formula & space group & system & functional & remark & result \\
\hline
LaHf2CoIr & No. 63 & - & MACE-MPA-0 (machine-learned potential) & - & formation enthalpy -0.52 eV atom⁻¹ \\
NiSi & P213 & on the lattice of NiGe & HSE06 & - & min. optical phonon freq. at Γ (imag. as negative) 80.91 cm⁻¹ \\
Ca2Cu3ZnGe4 & No. 115 & neutral copper on the germanium site (CuGe) (site 2 of 3), 30-atom supercell, elemental reference states & HSE06 & doubtful: it includes the strain energy of another functional's geometry & formation enthalpy 0.21 eV \\
BiNi2MoO4NF2 & No. 8 & - & r2SCAN+rVV10 & - & maximum local moment m_max 1.59 Bohr magnetons; saturation magnetization 0.00 T; energy advantage of parallel spin alignment over the best alternative arrangement -109 meV per magnetic atom \\